Simulation summary

compound & space group & method & average linear CTE at room temperature (r2SCAN) [10⁻⁶/K] & mean α_L (r²SCAN, 300–1000 K) [10⁻⁶/K] & average Grüneisen parameter at room temperature (r2SCAN) & r2SCAN thermal pressure coefficient at room temperature [MPa/K] \\
\hline
TiMn₂O₆ & #136 & r2SCAN, quasi-harmonic to first order & 5.3 & 6.9 & 1.22 & 3.75 \\